compound & symmetry & case & functional & result \\
\hline
SnO$_{2}$ & - & isolated sheet & HSEsol & calculated E$_{g}$^dir 4.736 eV \\
TiVO$_{4}$ & Cm & - & r2SCAN meta-GGA & total magnetic moment per atom 0.17 μB/atom \\
NaGaOSe & P6$_{3}$/m & - & r2SCAN+rVV10 & formation energy -1.53 eV/atom \\
NiCoPt2O6 & Cmmm & - & r2SCAN+U & formation energy -0.94 eV/atom \\
tetragonal TlInSe$_{2}$ & I4/mcm & - & DFT (PBEsol) & lowest ω$_{opt}$(Γ) (< 0 if imaginary) 18.59 cm⁻¹ \\
SrAl2ZrO6 & I-42m & at 10 GPa & mBJ & effective mass of electrons 1.30 mₑ \\
CaPb$_{2}$TeO$_{6}$ & R$\bar{3}$ & - & r2SCAN+rVV10 & highest value of the Brillouin figure n⁷p²/(ρv) 98.6 10⁻⁹ m² s/kg; orientation-averaged dn/dp 4.43 10⁻³ per GPa; maximum stress-optic constant C 14.7 per TPa; maximum acousto-optic figure of merit M$_{2}$ for longitudinal waves 6.66 10⁻¹⁵ s³/kg \\
LiSi$_{5}$BO$_{12}$ & P1 & - & r2SCAN meta-GGA & volume 19.4 A^3/atom \\
tetragonal BaO$_{2}$ & - & +2.4% biaxial strain in the (001) plane, other dimensions held & DFT (PBEsol) & lowest ω$_{opt}$(Γ) (< 0 if imaginary) 94.56 cm⁻¹ \\
K$_{3}$Pd$_{2}$AuH$_{7}$ & Pmmm & - & r2SCAN+rVV10 & transport spin polarisation P$_{t}$ (negative for minority spin) 0.0 %; rms group velocity of electrons at the Fermi energy 11.29 10⁵ m/s; smallest unscreened plasma frequency for any polarisation direction 0.23 eV; resistivity scaling figure of merit ρ$_{0}$ × λ 23.5 10⁻¹⁶ Ω m²; resistivity × electron MFP, best axis 12.7 10⁻¹⁶ Ω m²; maximum plasma frequency over all directions 6.95 eV \\
NbWC & Pmn2$_{1}$ & - & DFT (PBEsol) & isotropic aggregate V$_{P}$ 6.465 km s⁻¹; v$_{t}$ (polycrystal) 3.611 km s⁻¹; elastic Debye temperature θ$_{D}$ 510.2 K \\
TlBr3 & R-3m & - & HSE06 hybrid DFT & calculated minimum direct band gap 2.40 eV \\